Simulation summary

According to r2SCAN's bands fitted to HSE06's (with spin-orbit coupling), SnNb2O6 (C2/c) has an E<sub>CBM</sub> − E<sub>VBM</sub> of the bands used (HSE06+SOC) of 2.65 eV.

At the r2SCAN's bands fitted to HSE06's (with spin-orbit coupling) level, cubic GaSb (temperature: 600, bands: hse06, carriers: electrons, doping: 19) shows an E<sub>CBM</sub> − E<sub>VBM</sub> of the bands used (HSE06+SOC) of 0.76 eV.

According to r2SCAN's bands fitted to HSE06's (with spin-orbit coupling), Ag2HgSiTe4 (Pmn21) has an E<sub>CBM</sub> − E<sub>VBM</sub> of the bands used (HSE06+SOC) of 0.60 eV.

According to r2SCAN's bands fitted to HSE06's (with spin-orbit coupling), InS (P63/mmc) (temperature: 900, bands: hse06, carriers: holes, doping: 19) has an E<sub>CBM</sub> − E<sub>VBM</sub> of the bands used (HSE06+SOC) of 1.76 eV.

At the r2SCAN's bands fitted to HSE06's (with spin-orbit coupling) level, rhombohedral ScAlCO (R-3m) (temperature: 300, bands: hse06, carriers: holes, doping: 19) shows an E<sub>CBM</sub> − E<sub>VBM</sub> of the bands used (HSE06+SOC) of 1.19 eV.

According to r2SCAN's bands fitted to HSE06's (with spin-orbit coupling), tetragonal Cu<sub>2</sub>BeSnTe<sub>4</sub> (I-4) has an E<sub>CBM</sub> − E<sub>VBM</sub> of the bands used (HSE06+SOC) of 0.57 eV.

At the r2SCAN's bands fitted to HSE06's (with spin-orbit coupling) level, scheelite HfGeO<sub>4</sub> shows an E<sub>CBM</sub> − E<sub>VBM</sub> of the bands used (HSE06+SOC) of 6.23 eV.

According to r2SCAN's bands fitted to HSE06's (with spin-orbit coupling), chalcopyrite CdGeP<sub>2</sub> has an E<sub>CBM</sub> − E<sub>VBM</sub> of the bands used (HSE06+SOC) of 1.75 eV.

At the r2SCAN's bands fitted to HSE06's (with spin-orbit coupling) level, monoclinic ordered Sc<sub>2</sub>Se<sub>0.5</sub>S<sub>2.5</sub> (Cm) (temperature: 600, bands: hse06, carriers: electrons, doping: 19) shows an E<sub>CBM</sub> − E<sub>VBM</sub> of the bands used (HSE06+SOC) of 1.67 eV.

At the r2SCAN's bands fitted to HSE06's (with spin-orbit coupling) level, BiSbTe4 (Cm) (temperature: 600, bands: hse06, carriers: electrons, doping: 19) shows an E<sub>CBM</sub> − E<sub>VBM</sub> of the bands used (HSE06+SOC) of 0.26 eV.

According to r2SCAN's bands fitted to HSE06's (with spin-orbit coupling), rhombohedral ordered Cd<sub>0.8</sub>Zn<sub>0.2</sub>Te (R3m) has an E<sub>CBM</sub> − E<sub>VBM</sub> of the bands used (HSE06+SOC) of 1.39 eV.